Simulation summary

With r2SCAN+rVV10 with HSE06 band edges, we obtain for B incorporated on the W sublattice in 2H-WSe2 (remark: further charges may be stable) a zero-phonon line for electron capture in charge state 0 of 0.89 eV, a lattice reorganization energy λ (e⁻ capture, initial q = 0) of 0.10 eV, a vertical emission energy for radiative electron capture by the 0 state of 0.80 eV and a PL FWHM (300 K, electron capture, initial charge 0) of 0.17 eV.
With PBEsol+DMFT at 600 K with a fixed double counting, we obtain for Ti5TaC6 (#12) a proportion of states on the magnetic ions at the poorer edge of the DMFT band gap, defined as 0 if the gap is absent or set by a broad band of 0.00 %.
With PBEsol+DMFT, we obtain for Mn2FeRh2CoAl2 (#115) a maximum long-time d-shell magnetic moment in the paramagnetic phase of 3.367 Bohr magnetons and a max. d-shell μ_inst of 3.572 Bohr magnetons.
With HISS, we obtain for HgAt2 (#122) a V/N of 45.6 Å³/atom.
Calculations on Ga5ScN6 (#25) with HSE yield a calculated bandgap energy of 3.18 eV.
With r²SCAN, we obtain for Na3Th(PO4)(P2O7) (#2) a Th 6d orbital occupancy per atom of 1.4, a Th 6d-band center vs. VBM (occupied states) of -3.77 eV, a Th 5f orbital occupancy per atom of 0.6, a Th 5f-band center vs. VBM (occupied states) of -2.28 eV, a P 3p orbital occupancy per atom of 1.1 and a P 3p-band center vs. VBM (occupied states) of -4.73 eV.
With r²SCAN, we obtain for TiMnB4 (#191) a Ti 3d PDOS at EF (states/eV/Ti atom) of 0.26, a Mn 3d PDOS at EF (states/eV/Mn atom) of 0.29 and a B 2p PDOS at EF (states/eV/B atom) of 0.048.
With r²SCAN, we obtain for La4AlSn3 (#25) a principal EFG component Vzz at the Al site of 1.85 ×10²¹ V/m², an asymmetry parameter of the electric field gradient at Al of 0.92, an Al quadrupolar coupling constant CQ (absolute value) of 6.55 MHz and a highest NQR transition frequency for Al of 1.75 MHz.
With r²SCAN, we obtain for LaCoNiSi2 (#119) a distance between the nearest cobalt and silicon atoms of 2.33 Å, a distance between the nearest nickel and silicon atoms of 2.33 Å and a distance between the nearest lanthanum and silicon atoms of 3.17 Å.
With r²SCAN, we obtain for Y2RuZn2 (#71) a principal EFG component Vzz at the Zn site of 7.46 ×10²¹ V/m², an asymmetry parameter of the electric field gradient at Zn of 0.80, a Zn quadrupolar coupling constant CQ (absolute value) of 22.0 MHz and a highest NQR transition frequency for Zn of 6.01 MHz.
Calculations on LiGeNbO5 (#62) with r²SCAN yield a cv at 298 K of 0.580 J/g·K.
With r2SCAN+U, we obtain for LuCoO2 (R-3m) a distance between the nearest cobalt and oxygen atoms of 1.85 Å and a distance between the nearest lutetium and oxygen atoms of 2.23 Å.